DFT results

Formula	Symmetry	Functional	Result
ZrMn6Al6	Imm2	DFT (r2SCAN)	shear elastic modulus 84.3 GPa; modulus of elasticity in tension 197 GPa; Poisson coefficient 0.17; ρ 4.99 g/cm³; bulk modulus B 98.9 GPa; universal elastic anisotropy index 0.15
Al3Ru	No. 136	DFT (r2SCAN)	shear elastic modulus 73 GPa; modulus of elasticity in tension 183 GPa